FrAg4Br5 (space group Immm); PBEsol; cell volume V (20 atoms) 558.9 Å³
PbHgF8 (space group #12); r2SCAN; cell volume V 358.0 Å³; number of atoms in the cell 20
strontium aluminum niobate (space group #123); SevenNet-0 (machine-learned potential); cell volume V (10 atoms) 124.9 Å³
ordered IrBiTe0.75S0.25 (space group #146); PBEsol; cell volume V (hexagonal axes, 36 atoms) 800.4 Å³
ZnGa2SnN4 (space group #82); PBEsol; cell volume V (16 atoms) 197.2 Å³
ZnNi5 (space group #65); r2SCAN (remark: doubtful); cell volume V (Z = 2) 130.1 Å³
SnGe4Si (space group Cm); r2SCAN; cell volume V (Z = 2) 289.7 Å³
TaRu2Pt (space group #119); LDA; cell volume V (Z = 2) 114.7 Å³
Pt7Ni (space group #225); PBEsol; cell volume V (Z = 4) 466.0 Å³
ordered KAlSe1.5S0.5 (space group #1); PET-OMat-S (machine-learned potential); cell volume V (8 atoms) 245.5 Å³; volume per atom 30.69 Å³
SrAuZn3 (space group #107); r2SCAN; cell volume V 206.1 Å³; number of atoms in the cell 10; volume per atom 20.61 Å³
Zr3O2 (space group Cmc21); r2SCAN; cell volume V (40 atoms) 589.6 Å³